r2SCAN+rVV10 predicts that ScAsSe2S (space group P63/m) has an energy of formation of -1.1 eV/atom. r2SCAN+rVV10 predicts that CsPO2S (space group P-1) (at 300 K) has a lattice thermal conductivity of 0.45 W/(m K), an isotopically pure lattice thermal conductivity of 0.45 W/(m K), a lattice thermal conductivity in 100 nm grains of 0.41 W/(m K), a lattice thermal diffusivity of 0.33 mm²/s and an isochoric heat capacity of 1.37 MJ/(m³ K). HSE06 hybrid DFT gives cadmium hydroxychloride (Cd(OH)Cl) (space group P63mc) an electronic permittivity of 3.27, a refractive index of 1.81, a birefringence of 0.054, a reflectance below the gap of 0.083 and an electronic polarisability of 6.06 Å³ per formula unit. r2SCAN+rVV10 gives In2TeS2 (space group I41md) a lowest optical vibration at Γ of 30 cm⁻¹, a highest vibration at Γ, with the longitudinal shift of 349 cm⁻¹ and a mean frequency of the polar vibrations of 87 cm⁻¹. HSE06+SOC predicts that AlAs0.1875Sb0.8125/GaSb, coherently strained to (110)-oriented GaSb has an electron barrier from the first layer into the second of -0.352 eV, a hole barrier from the first layer into the second of -0.544 eV, a calculated first layer's gap of 1.49 eV and a calculated second layer's gap of 0.593 eV. As measured, Ir on ZnO has a Schottky barrier for electrons of 0.69 eV ((0001) face, Zn-terminated, n-type). r2SCAN+rVV10 with HSE06 band edges gives ZnO(10−10) covered by Ir(001) an electron barrier of 0.48 eV. r2SCAN meta-GGA predicts that intermetallic FePb2 (space group I4/mcm) has an energy of formation of 0.3 eV/atom. r2SCAN meta-GGA gives intermetallic Y2Ag2Sn3 (space group Cmcm) an energy of formation of -0.5 eV/atom. r2SCAN meta-GGA predicts that Li2TlInF6 (lithium thallium indium fluoride) (space group R-3) has an energy above hull of 60 meV/atom, a cohesive energy of 4.03 eV/atom, a density of 4.96 g/cm³ and a formation energy with spin-orbit coupling of -2.720 eV/atom. r2SCAN+rVV10 with HSE06 band edges predicts that N on Te's site in Sb2Te2S (space group R-3m) has a transition level above valence band (0/-1) of 0.00 eV and a transition level below conduction band (0/-1) of 0.46 eV. r2SCAN meta-GGA gives VMoP2 (vanadium molybdenum phosphide) (space group Pmc21) a states at the Fermi level of 0.46 per eV per atom. HSE06 hybrid DFT predicts that a randomly mixed alloy of InP0.111Sb0.889 (space group F-43m) has a calculated band gap of 0.4 eV. r2SCAN+rVV10 predicts that Tl2NpGeS4 (space group P2/m) has a mean electron mass of 4.40 m_e. In experiments on unstrained Y2Si2O7 (phase not stated), the refractive index is 1.738 (at 589 nm, middle principal value). DFT (PBEsol) predicts that β-yttrium disilicate (+1% biaxial strain in the (001) plane) has a lowest optical phonon at the zone centre (negative if imaginary) of 107.9 cm⁻¹, a mean electronic relative permittivity of 3.286 and a long-wavelength refractive index (mean over directions) of 1.813. DFT (PBEsol) predicts that Ag4CuAuNb2Te8 (space group I-4m2) (at 1.5 GPa) has a volume of 28 Å³/atom. r2SCAN+U gives NiPa2O6 (space group Pnnm) a sizes of spin moments (with spin-orbit coupling, Ni) of 1.69 μB. r2SCAN meta-GGA predicts that SmPd2Ge2 (samarium palladium germanide) (space group I4/mmm) has an interband ε2 (3 eV) of 8.9 and an interband ε2 (5 eV) of 8.1. r2SCAN meta-GGA predicts that intermetallic NiRhSn (space group P4/nmm) has a permittivity at 633 nm (ε1) of -0.70 and a permittivity at 633 nm (ε2) of 21. r2SCAN+rVV10 gives KBr(100)/CdZnTe2(001) [zincblende (100)], coincidence cell 2 a work of separation of 0.310 J/m², a shortest distance across of 2.65 Å and an interface dipole of -1.14 eV. DFT (PBEsol) gives Y4Co2InGa3 (space group Cm) (+1.5% uniaxial strain along [010]) a volume of 20 Å³/atom. SevenNet-l3i5 (machine-learned potential) predicts that BaSr2TiSn2O9 (space group P3m1) has a volume of 14 Å³/atom. r2SCAN+rVV10 gives Pm-3m BaSnO3(100) on C2/c V2Se9(110) a work of separation of 0.710 J/m², a shortest distance across of 1.68 Å and an interface dipole of -0.447 eV. r2SCAN meta-GGA gives the (110) face of Dy3SnC (dysprosium tin carbide) (space group Pm-3m) (top layer half a plane of Dy, then DySnC) a tensile surface stress averaged over directions of 1.5 N/m. r2SCAN+rVV10 gives AlTe (space group P-6m2) an electron density of states mass of 2.3 m_e, an effective density of conduction states at 300 K of 8.6e+19 per cm³, a distance to the next conduction band of 0.00 eV, a hole mass of 0.41 m_e, a hole density of states mass of 0.72 m_e and an effective density of valence states at 300 K of 1.5e+19 per cm³. r2SCAN meta-GGA predicts that SrPd4As2 (space group Cmmm) has a shear modulus of 29 GPa and a Young's modulus of 79 GPa. r2SCAN meta-GGA predicts that MgZn2O3 (magnesium zinc oxide) (space group Cc) (at 300 K) has a cubic forces at classical thermal displacements percent of harmonic of 21 and a four phonon percent of heat carrying phonons scattering of 7. HSE06 hybrid DFT predicts that K3Mo2O7Br (space group P63/mmc) has a calculated least direct gap of 4.33 eV and a calculated band gap with spin-orbit coupling of 4.24 eV. r2SCAN meta-GGA predicts that Ti3Nb3Ge4 (titanium niobium germanide) (space group Amm2) has a states at the Fermi level of 0.36 per eV per atom. r2SCAN meta-GGA gives intermetallic Pd5Pt2In2 (space group C2/m) a resistivity times mean free path along worst axis of 15.4 ×10⁻¹⁶ Ω m². r2SCAN meta-GGA predicts that ordered IrSn0.75Ge0.25 (space group Pm) has a states at the Fermi level per eV per atom of its element (Ir 5d) of 0.40, a states at the Fermi level per eV per atom of its element (Sn 5s) of 0.052, a states at the Fermi level per eV per atom of its element (Sn 5p) of 0.21, a states at the Fermi level per eV per atom of its element (Ge 4s) of 0.050 and a states at the Fermi level per eV per atom of its element (Ge 4p) of 0.23. r2SCAN meta-GGA predicts that Rb2ThTeO6 (space group Fm-3m) has a mean Bader charge (Rb) of 0.84 e, a mean Bader charge (Th) of 2.78 e, a mean Bader charge (Te) of 3.42 e and a mean Bader charge (O) of -1.31 e. r2SCAN meta-GGA predicts that Sr2Au3Ge (strontium gold germanide) (space group R-3m) has a lowest optical phonon at the zone centre (negative if imaginary) of 33.76 cm⁻¹.